With PBEsol, we obtain for Ag2ZnF4 [Pbam, No. 55] a cell volume of 181.0 Å³ and a number of atoms in the cell of 14.
With rev-vdW-DF2, we obtain for Ta2AgTe4 [P3m1, No. 156] a cell volume of 180.4 Å³ and a number of formula units Z of 1.